DFT results

According to TM, Ac4N2SeO2 (C2/m) has a volume of the unit cell (18 atoms) of 435.9 Å³.